DFT results

Task: estimate the r2SCAN0 result for Sc2YAlN4 (P4mm).
Answer: calculated band gap E$_{g}$ 2.00 eV

Task: estimate the GW (G0W0 from r2SCAN) result for SSe$_{2}$Y$_{2}$ (C2/m, #12).
Answer: calculated band gap E$_{g}$ 2.61 eV